r²SCAN run on MgCu2Au6 [C2/m, #12] finished: distance to the convex hull = 43 meV/atom, E_coh = 3.50 eV/atom, DOS at EF = 0.26 per eV per atom, unrenormalized Sommerfeld coefficient γ0 = 5.40 mJ/(mol K²), volumetric mass density = 15.22 g/cm^3, SOC-corrected formation energy = -0.175 eV/atom
r²SCAN run on CaMgGa2 [Pnma, #62] finished: distance to the convex hull = 27 meV/atom, E_coh = 2.79 eV/atom, DOS at EF = 0.39 per eV per atom, unrenormalized Sommerfeld coefficient γ0 = 3.64 mJ/(mol K²), volumetric mass density = 3.70 g/cm^3